## amorphous Si75Ca25 oxynitride with 32% N
r2SCAN with HSE06's shift results
remark: a learned potential made the glass
calculated Tauc bandgap Eg: 5.479 eV
refractive index at a wavelength of 633 nm: 1.725

## Ag3 S8 Ti1 Y3 (R-3m, No. 166)
HSE06 + spin-orbit coupling results
S_undoped(900 K): 693 μV K⁻¹

## Al6 F21 Na1 Rb2 (C2, No. 5)
HSE results
calculated band gap: 9.57 eV

## Ba3GaWN5 (P21), no spin
r²SCAN results
V/N: 18.6 Å3/atom

## La4N3 (Pm-3m)
GGA-PBEsol results
lowest q = 0 optical phonon frequency ν_opt (minus sign if imaginary): 96.85 cm⁻¹
λe-ph: 0.597
electron mean free path at 300 K: 4.240 nm

## Cr1 Hf4 N3 (P63/mmc, No. 194)
GGA-PBEsol results
cell parameter a: 3.152 Å
lattice parameter c: 24.37 Å

## Ga1 Ti5 (Cmmm, No. 65)
r2SCAN+SOC results
E_form: -0.21 eV per atom

## Bi8 F6 Si1 (P1, No. 1)
HSEsol results
calculated smallest direct band-gap energy Eg,dir: 0.79 eV
calculated density: 8.21 g/cc
energy relative to the most stable decomposition products: 79 meV/atom

## C6 Si4 Ta1 Ti1 (P3m1, No. 156)
GGA-PBEsol results
K0: 205 GPa

## Fe1 O1 Te1 (Cmmm, No. 65)
r²SCAN results
Fe 3d partial density of states at the Fermi level per eV per Fe atom: 1.13
O 2p partial density of states at the Fermi level per eV per O atom: 0.077
Te 5s partial density of states at the Fermi level per eV per Te atom: 0.024
Te 5p partial density of states at the Fermi level per eV per Te atom: 0.26

## α-MnAs (P63/mmc, No. 194)
rev-vdW-DF2 results
Mn spin moment: 2.71 Bohr magnetons
As spin moment: 0.10 Bohr magnetons
measured: ordered moment 3.4 μB (NiAs type, for Mn), ordered moment 0.23 μB (NiAs type, for As, magnitude only, polarized neutron diffraction)

## B2 O5 Pb2 (P1, No. 1)
r²SCAN results
remark: signs depend on the cell's orientation
NLO coefficient d33: -3.58 pm/V
NLO coefficient d31: 2.40 pm/V
NLO coefficient d13: 2.37 pm/V
NLO coefficient d14: 1.75 pm/V
NLO coefficient d12: -1.34 pm/V
NLO coefficient d16: 1.22 pm/V

## alpha-Al2O3, Zn incorporated on the Al sublattice next to La incorporated on the Al sublattice
PBE0 results
(+/0) donor level above the valence band: 1.07 eV
(0/−) acceptor level above the valence band: 2.04 eV

## Ag1 Mn1 Se2 (R3m, No. 160)
HSE results
calculated band gap: 0.00 eV

## O15 Sr4 Ti5 Y1 (C2/m, No. 12)
r2SCAN+U results
magnetic moment per atom: 0.04 μB per atom

## Se4 Ti3 (C2/m, No. 12)
HSE results
largest sphere-integrated Ti moment magnitude: 1.23 Bohr magnetons

## Fe1 Li3 Ni4 O8 (P-1, No. 2)
r2SCAN+U results
E_above_hull: 16 meV/atom
calculated density: 5.20 g/cc

## Cu3 S3 Se1 V1 (R3m, No. 160)
r2SCAN + spin-orbit coupling results
remark: The undoped crystal's own electrons and holes change the coefficient by 10 μV/K or more up to 10¹⁸ per cm³ at 900 K, and the second set's often at heavier doping and lower temperature too. Those values hang on the gap, and on giving electrons and holes the same relaxation time. r2SCAN usually makes a gap too narrow. HSE06 gives these bands a gap of 1.88 eV
ratio of electrical conductivity to relaxation time at 600 K without doping: 0.00032 ×10¹⁸ per Ω m s
ratio of electrical conductivity to relaxation time at 900 K without doping: 0.021 ×10¹⁸ per Ω m s

## Au2 Cd1 Zn1 (P4/mmm, No. 123)
r²SCAN results
lowest q = 0 optical phonon frequency ν_opt (minus sign if imaginary): 53.43 cm⁻¹

## Li2Ti3O7 (P21/m), holes
HSE06 + spin-orbit coupling results
remark: The holes are so heavy that they may hop rather than move in bands, which the calculation assumes
thermopower S with 1e+18 carriers/cm³ at 600 K: 826 μV K⁻¹
thermopower S with 1e+19 carriers/cm³ at 600 K: 627 μV K⁻¹
thermopower S with 1e+20 carriers/cm³ at 600 K: 429 μV K⁻¹
thermopower S with 1e+21 carriers/cm³ at 600 K: 231 μV K⁻¹

## O9 P2 Sr1 V2 (Pnma, No. 62)
r2SCAN+U results
E_form: -2.79 eV per atom

## Ba2 Ni1 O6 Te1 (10-14) (R-3m, No. 166), top layer half a layer of Ba, then O
r2SCAN+U results
occupied surface-state energy referenced to the valence band top: 0.20 eV
onset of empty surface states below the bulk CB edge: 0.69 eV
direction-averaged surface stress (tensile positive): 0.2 N/m

## Ba1 Ge3 O10 Y2 (P21/m, No. 11)
r²SCAN results
Ba RMS displacement per axis at 0 K: 0.039 Å
Y RMS displacement per axis at 0 K: 0.036 Å
Ge RMS displacement per axis at 0 K: 0.036 Å
O RMS displacement per axis at 0 K: 0.060 Å

## Cu4 Pr3 Sn4 (Immm, No. 71)
r²SCAN results
remark: 4f levels left out
calculated band gap: 0.00 eV